First-principles data

[r2SCAN] HfNi4Au (space group F-43m): shear modulus = 98.2 GPa, Young's modulus = 255 GPa, Poisson ratio = 0.30, density = 13.2 g/cm³, hydrostatic bulk modulus = 211 GPa, universal anisotropy index = 0.05